With r²SCAN, we obtain for SnZn$_2$GeN$_4$ (Pmn2$_1$) a theoretical band gap of 1.03 eV.
Calculations on SnZn$_2$S$_4$ (I$\bar{4}$2m) with HSE06 yield a theoretical band gap of 2.89 eV.